First-principles data

* SrIn2UBr8 (P-1): r²SCAN+U In 5s electron count per atom (filled states) 1.9, band center ε_5s − E_VBM of occupied In states -2.12 eV, In 5p electron count per atom (filled states) 0.8, U 6d electron count per atom (filled states) 2.2, U 5f electron count per atom (filled states) 2.8, band center ε_5f − E_VBM of occupied U states -1.16 eV